DFT results

TaIrTe₄ [Cm, no. 8] | r²SCAN+rVV10 | elastic constant (C44) 36.0 GPa | elastic constant (C55) 9.4 GPa | elastic constant (C66) 21.1 GPa | elastic constant (C15) 1.8 GPa | elastic constant (C25) -4.1 GPa | elastic constant (C35) -21.9 GPa